DFT results

r²SCAN gives PtY₃ (space group Pnma) a magnetic moment per formula unit of 0.57 μB.

r2SCAN+rVV10 predicts that PbLa2Se4 (space group I-42d) has a total magnetic moment of 0.00 μB per formula unit.

r²SCAN gives VScYN₃ (space group P3m1) a total spin moment of 0.00 μB per formula unit.

r²SCAN gives Rh₉Ti₅ (space group P-1) a net moment of 0.00 μB/formula unit.

r²SCAN predicts that dysprosium oxysulfide (space group P-3m1) (remark: 4f moments left out) has a net magnetic moment of 0.00 μB per formula unit.

r2SCAN+rVV10 gives PuBa₅S₆ (space group C2/m) a total spin moment per formula unit of 0.00 μB.

r²SCAN gives Ni₂PtCo₃Fe₂ (space group Pmmm) (remark: another spin order may be lower) a magnetic moment of 13.08 μB per formula unit.

rev-vdW-DF2 predicts that aluminium thiophosphate (space group P222) has a net magnetic moment of 0.00 μB per formula unit.

r²SCAN gives ThY₂ (space group R-3m) a magnetic moment of 0.00 μB per formula unit.

r²SCAN predicts that lithium tetrafluoroaurate (space group P2₁/c) has a magnetic moment per formula unit of 0.00 μB.

GGA-PBE predicts that Ni3Fe (space group R-3m) has a magnetic moment of 4.39 μB/formula unit.

MS1 gives NaCl-type plutonium bismuthide (remark: other calculations of this phase find no net moment) a net magnetic moment per f.u. of 5.06 μ_B.